First-principles data

r2SCAN+rVV10 run on La5PSe4 [I4/mmm] finished: incompressibility = 76 GPa
r²SCAN run on IrMgNbNi [F-43m], Ag_Ir, 1 in 8 finished: electronic DOS in a window of about ±0.4 eV centered on the Fermi energy = 0.771 states/eV per atom